Simulation summary

Ru6Pt4CuNiAl4 (space group I4/mmm) was studied in PET-OMat-S (machine-learned potential), where its unit cell volume (Z = 2) equals 445.0 Å³. Nb2GeC MAX phase (space group P63/mmc) was studied in DFT-r2SCAN, where its cell volume V (Z = 2) equals 114.8 Å³. Within DFT-r2SCAN, Sc$_{3}$InGa$_{2}$Al$_{4}$Sb$_{10}$ (space group #5) is found to have a volume of the conventional unit cell of 1272 Å³ and a number of atoms in the cell of 40. potarite (PdHg) was studied in r²SCAN+rVV10, where its cell volume V (Z = 1) equals 34.34 Å³ and its volume per atom equals 17.17 Å³. Within PET-OMat-S (machine-learned potential), Ru4RhNi (space group P3m1) is found to have a unit cell volume (Z = 1) of 80.49 Å³ and a volume per atom of 13.41 Å³. Within DFT-r2SCAN, Mo$_{4}$IrCoSi$_{2}$ (space group #115) is found to have a conventional cell volume of 111.6 Å³ and a number of atoms in the cell of 8. Within DFT (LDA), YNiP (space group #194) is found to have a unit cell volume (Z = 2) of 95.78 Å³. AuPb2 (space group I4/mcm) was studied in DFT-PBEsol, where its volume of the unit cell equals 304.8 Å³ and its number of atoms in the cell equals 12. Within HSEsol, TaMo (space group C2/m) is found to have a unit-cell volume (12 atoms) of 195.5 Å³ and a volume per atom of 16.29 Å³. Within DFT-r2SCAN, alpha-Pt$_{2}$Si is found to have a conventional cell volume (6 atoms) of 92.69 Å³ and a volume per atom of 15.45 Å³. Gd$_{2}$MnNi$_{2}$ (space group #71) was studied in MACE-MPA-0 (machine-learned potential) (remark: doubtful: it relaxed to a cell whose proportions differ from the given one's by over 8%), where its volume of the unit cell (Z = 2) equals 192.1 Å³. Within DFT-r2SCAN, CuAu(SeO$_{3}$)$_{2}$ (space group #14) is found to have a unit cell volume (20 atoms) of 266.8 Å³. Within r²SCAN0, W is found to have a unit cell volume of 31.48 Å³ and a number of atoms in the cell of 2. CdPbS$_{2}$ (space group #123) was studied in rev-vdW-DF2, where its cell volume (Z = 1) equals 94.05 Å³. CaTiNi$_{2}$Sb$_{2}$ (space group #115) was studied in DFT-PBE, where its unit cell volume (Z = 1) equals 117.0 Å³ and its volume per atom equals 19.50 Å³. Within DFT-PBEsol, ZrFePd4 (space group F-43m) is found to have a cell volume V of 380.8 Å³ and a number of atoms in the cell of 24. AgInS$_{2}$ (space group #160) was studied in DFT (LDA), where its cell volume (hexagonal axes, Z = 3) equals 252.0 Å³. RuGe (space group #12) was studied in DFT-PBEsol, where its unit cell volume equals 240.7 Å³ and its number of formula units Z equals 8. LiMgPtSn (space group #216) was studied in DFT (LDA), where its unit cell volume (Z = 4) equals 255.6 Å³. Within DFT-r2SCAN, Tb$_{2}$Ni$_{3}$Sb$_{4}$ (space group #115) is found to have a unit cell volume (Z = 1) of 189.0 Å³ and a volume per atom of 21.00 Å³. Within r²SCAN+rVV10, C15H10Cl4N2O5 (space group P-1) is found to have a conventional cell volume of 817.2 Å³ and a number of formula units Z of 2. Within DFT-r2SCAN, Cs$_{2}$Ag$_{2}$TiS$_{4}$ (space group #21) is found to have a unit-cell volume of 509.9 Å³ and a number of formula units Z of 2. KCuVF7 (space group C2/c) was studied in r²SCAN+U, where its cell volume equals 574.0 Å³ and its number of atoms in the cell equals 40. MoMnIrGe (space group #216) was studied in DFT (LDA), where its volume of the conventional unit cell (16 atoms) equals 213.3 Å³.